Calculated properties

orthorhombic V$_{2}$Ru$_{3}$Pd$_{3}$ (No. 47), ruthenium-99 Mössbauer spectra by r²SCAN -> average Mössbauer isomer shift (IS) referenced to ruthenium metal -0.06 mm/s
ScAl$_{3}$ (100) on In$_{6}$S$_{7}$ (101) by r2SCAN+rVV10 with HSE06 band edges (remark: this method failed a lab check: a barrier's change between two metals on one substrate) -> n-type SBH 0.20 eV, p-type SBH 0.50 eV
hexagonal EuLuGe$_{4}$N$_{7}$ (No. 186) by r²SCAN -> europium site moment 6.88 μ_B
monoclinic In$_{2}$CrZr$_{2}$Se$_{6}$ (No. 12) by r2SCAN+rVV10 (remark: has imaginary modes) -> largest imaginary phonon frequency -32 cm⁻¹